DFT results

CsErP4O12 (P21/c, No. 14) | DFT (r2SCAN) (remark: 4f levels left out) | E_hull 0.0 meV per atom | mass density 4.24 g/cc
Fr2NaInAs2 (Ibam, No. 72) | r²SCAN+rVV10 | E_hull 0.0 meV per atom | mass density 6.01 g/cc | spin-orbit-corrected formation energy per atom -0.656 eV/atom
Ag3PO4 (Pmn21) | DFT (r2SCAN) | E_hull 24 meV per atom | cohesive energy per atom 4.13 eV/atom | mass density 6.18 g/cc; vs measured: Ag3PO4 (P-43n): density 6.37 g/cm³
CmZrO4 (R-3m, No. 166) | DFT (r2SCAN) | E_hull 55 meV per atom | cohesive energy per atom 6.80 eV/atom | mass density 9.25 g/cc | M_tot 0.00 μB per formula unit | spin-orbit-corrected formation energy per atom -3.356 eV/atom
Li4TcH6 (C2/c) | DFT (r2SCAN) | E_hull 47 meV per atom | cohesive energy per atom 2.75 eV/atom | mass density 2.25 g/cc
C6H20BGaO (P-1, No. 2) | r²SCAN+rVV10 | E_hull 168 meV per atom | cohesive energy per atom 3.83 eV/atom | mass density 1.29 g/cc
BiOS (I4/mmm, No. 139) | r²SCAN+rVV10 | E_hull 81 meV per atom | cohesive energy per atom 3.75 eV/atom | mass density 7.64 g/cc | spin-orbit-corrected formation energy per atom -0.777 eV/atom
K2Sc2PaSe6 (C2/m) | r²SCAN+rVV10 | E_hull 7 meV per atom | cohesive energy per atom 4.85 eV/atom | mass density 4.52 g/cc | spin-orbit-corrected formation energy per atom -1.814 eV/atom